2H-zinc sulfide / revPBE / cell volume V (4 atoms) 82.96 Å³ / volume per atom 20.74 Å³
SrN (strontium mononitride) (C2/m, #12) / r²SCAN / cell volume V (Z = 8) 343.3 Å³
W8B6C5 (R-3m, #166) / r²SCAN / cell volume V (hexagonal axes, 57 atoms) 568.3 Å³ / volume per atom 9.970 Å³
RhScSi2 (Cmcm, #63) / r²SCAN / cell volume V 241.1 Å³ / number of formula units Z 4
CdP2O4F4 (P2/c, #13) / r2SCAN+rVV10 / cell volume V 296.3 Å³ / number of atoms in the cell 22
In5CoY (P4/mmm, #123) / r²SCAN / cell volume V 154.3 Å³ / number of atoms in the cell 7
VPbAsO6 (P312, #149) / HSE / cell volume V (Z = 1) 114.7 Å³
B2 CdSr / PBE+D3 / cell volume V 66.38 Å³ / number of formula units Z 1
Ga3Co (P4_2/mnm, #136) / PET-OMat-S (machine-learned potential) / cell volume V 255.5 Å³ / number of atoms in the cell 16
C14 Laves phase Mg2Ba / r2SCANh / cell volume V 407.8 Å³ / number of atoms in the cell 12
C11H8Cl3HgN3O (P-1, #2) / r2SCAN+rVV10 / cell volume V (54 atoms) 639.4 Å³ / volume per atom 11.84 Å³
MgGeN2 (R-3m) / vdW-DF-C09 / cell volume V (hexagonal axes) 117.0 Å³ / number of atoms in the cell 12
Bi2PbSe4 (R-3m, #166) / r2SCAN+rVV10 / cell volume V (hexagonal axes) 608.8 Å³ / number of atoms in the cell 21
OsLaNaH6 (P3m1, #156) / r2SCAN+rVV10 / cell volume V 93.42 Å³ / number of atoms in the cell 9
YLa2O3 (C2/m, #12) / HSE / cell volume V 189.5 Å³ / number of atoms in the cell 12 / volume per atom 15.79 Å³
HgAsP (R3m) / r²SCAN / cell volume V (hexagonal axes, Z = 3) 233.9 Å³